First-principles data

SrPdWO₆ in P312, at a temperature of 600 K; DFT (r2SCAN); lattice thermal conductivity (k_L): 2.4 W/(m·K); phonon thermal conductivity of the isotopically pure crystal: 2.4 W/(m·K); κ_ph with boundary scattering for 100 nm grains: 2.0 W/(m·K); lattice thermal diffusivity α_L: 0.87 mm²/s; C_V/V: 2.73 MJ/(m³ K); heat-capacity-weighted mean anharmonic linewidth relative to frequency (%): 3.4
NaYCd₂O₄ in I4/mmm; DFT (r2SCAN); formation energy: -2.14 eV per atom
titanium monoarsenide (TiAs) in P6₃/mmc, 5 GPa; DFT (r2SCAN); resistivity ρ at 300 K: 31.8 μΩ·cm
Zr2NbAg in P4/mmm; DFT (r2SCAN); modulus of rigidity: 32.4 GPa; tensile modulus: 88.6 GPa; negative ratio of transverse to axial strain: 0.37; density ρ: 7.85 g/cm3; bulk modulus: 111 GPa; universal anisotropy factor A_U: 2.0